DFT results

Calculations on tetragonal MgFeSe2O8 (I-4m2) with r2SCAN+U yield an rms displacement of O along c at 298 K of 0.110 Å and a 298 K rms displacement ⟨u_⊥c²⟩^(1/2) of oxygen atoms of 0.125 Å.
Calculations on tetragonal Mn4MoTi3 (P4/mmm) with r2SCAN yield a largest sphere-integrated spin magnetic moment of 1.80 Bohr magnetons.